Ag3BrI2 in Imm2
functional: DFT (PBEsol)
cell volume V (12 atoms): 383.0 Å³

LiNi2Sn in Fm-3m
functional: DFT-LDA
unit cell volume: 202.2 Å³
number of formula units Z: 4

Cd2In6O12Sr2Te in Fmm2
functional: DFT (PBEsol)
unit cell volume (Z = 4): 1967 Å³

InAlB2N4 in Pm
functional: DFT (PBE)
volume of the conventional unit cell: 83.74 Å³
number of formula units Z: 1
volume per atom: 10.47 Å³

O8Si2TiZr in I-4m2
functional: r2SCAN meta-GGA
unit-cell volume: 248.7 Å³
number of formula units Z: 2

Al4CuNiRu2 in P4mm
functional: HISS+SOC
unit cell volume: 102.0 Å³
number of atoms in the cell: 8

TcO3F (pertechnetyl fluoride) in Cmc21
functional: r2SCAN+rVV10
unit cell volume: 298.4 Å³
number of atoms in the cell: 20
volume per atom: 14.92 Å³

chalcopyrite cadmium germanium arsenide
functional: HSE06+D3
volume of the conventional unit cell: 387.8 Å³
number of formula units Z: 4

Al6FeGa2 in P-62m
functional: HSE06 hybrid DFT
cell volume (Z = 1): 141.1 Å³

Al2As4MgSn in I-4
functional: r2SCAN+rVV10
unit-cell volume: 397.3 Å³
number of formula units Z: 2
volume per atom: 24.83 Å³

Cd4HgTe6Zn in P3m1
functional: r2SCAN+SOC
unit cell volume (12 atoms): 409.7 Å³
volume per atom: 34.14 Å³

Al4MnTh2 in Cmcm
functional: DFT (PBE)
unit cell volume: 614.0 Å³
number of formula units Z: 4

Al8CuPt3Ti4 in I4/mmm
functional: DFT (PBEsol)
unit cell volume (Z = 2): 476.5 Å³
volume per atom: 14.89 Å³

F3Hg3O2Tl in C2/c
functional: r2SCAN+rVV10
unit cell volume (36 atoms): 592.2 Å³

BrGaS in P3m1
functional: r2SCAN+rVV10
unit cell volume: 74.52 Å³
number of atoms in the cell: 3

Al2P in C2/m
functional: PET-MAD-S 1.6 (machine-learned potential)
remark: doubtful: it relaxed to a cell whose proportions differ from the given one's by over 8%
cell volume (12 atoms): 202.9 Å³

Ta15Ti in Pm-3m
functional: HSE06 hybrid DFT
unit-cell volume (16 atoms): 288.7 Å³
volume per atom: 18.05 Å³

Al4CuRu in Cmmm
functional: PET-MAD-S 1.6 (machine-learned potential)
unit-cell volume: 167.0 Å³
number of formula units Z: 2

As7Co4NaZr6 in P3m1
functional: r2SCAN meta-GGA
cell volume (18 atoms): 336.1 Å³

AlOPZn in P1
functional: r2SCAN+rVV10
unit cell volume (Z = 16): 976.6 Å³
volume per atom: 15.26 Å³

LiCN5H2 in P21/c
functional: r2SCAN+rVV10
unit cell volume (36 atoms): 332.3 Å³

AsBa2GaPd6 in R-3m
functional: PET-OMat-S (machine-learned potential)
unit cell volume (hexagonal axes): 676.8 Å³
number of atoms in the cell: 30

Ge2Li24Ni9O25 in P-31m
functional: r2SCAN+U
conventional cell volume: 568.2 Å³
number of atoms in the cell: 60
volume per atom: 9.470 Å³

CuV3 in Cmmm
functional: r2SCAN meta-GGA
cell volume (8 atoms): 102.1 Å³